Calculated properties

crystal, theory, remark, refractive index at 633 nm
glassy H0.38Si0.34N0.28 (mass density 1.779 g cm⁻³), r2SCAN with HSE06's shift, a learned potential made the glass; this method failed a lab check: refractive index, 1.863
glassy In0.88Sn0.12O1.56, r2SCAN with HSE06's shift, a learned potential made the glass, 2.153
amorphous Sn54Al27Ga10In9 oxide, r2SCAN with HSE06's shift, a learned potential made the glass, 1.969
"glassy MgO/Ga2O3/WO3-doped ZnO (8.6 mol% MgO, 7 mol% Ga2O3 and 6.4 mol% WO3)", r2SCAN with HSE06's shift, a learned potential made the glass, 1.992
amorphous In82Zn18 oxide, r2SCAN with HSE06's shift, a learned potential made the glass, 2.177
glassy Si0.49H0.29N0.22 (mass density 2.211 g cm⁻³), r2SCAN with HSE06's shift, a learned potential made the glass; this method failed a lab check: refractive index, 2.784